Simulation summary

We ran r²SCAN+rVV10 on trigonal GeO3Pb [P-31c] and found that its unit cell volume (Z = 4) is 300.2 Å³ and its volume per atom is 15.01 Å³.
We ran r²SCAN+rVV10 on rhombohedral InLiSe2 [R-3m] and found that its unit cell volume (hexagonal axes, 12 atoms) is 255.8 Å³.
We ran DFT (PBEsol) on monoclinic Ti4W [P2_1/m] and found that its unit cell volume (Z = 2) is 162.5 Å³.
When AlCV2 MAX phase [P6_3/mmc] is calculated with r2SCAN meta-GGA, the unit cell volume (8 atoms) is 94.55 Å³.
When tetragonal InSn2Zn2 [I4/mmm] is calculated with r2SCAN meta-GGA, the unit cell volume (10 atoms) is 235.1 Å³.
We ran r2SCAN meta-GGA on La5Pd2As [I4/mcm] and found that its unit cell volume is 899.8 Å³ and its number of formula units Z is 4.
We ran MACE-MPA-0 (machine-learned potential) on hexagonal As2BiSc3 [P6_3/mmc] and found that its unit cell volume is 271.2 Å³, its number of atoms in the cell is 12 and its volume per atom is 22.60 Å³.
When tetragonal F2Mn5O4 [P-4m2] is calculated with r²SCAN+U, the unit cell volume (Z = 1) is 144.9 Å³ and the volume per atom is 13.17 Å³.